{"compound": "Be3 O4 Sr1", "space_group": "P-62c, hexagonal", "method": "r2SCAN meta-GGA", "highest phonon frequency [cm-1]": 1109, "highest longitudinal phonon frequency at gamma [cm-1]": 1109, "mean phonon frequency [cm-1]": 526, "Debye temperature of the mean phonon frequency [K]": 1010, "widest phonon gap [cm-1]": 10, "zero point energy [meV/atom]": 97.9}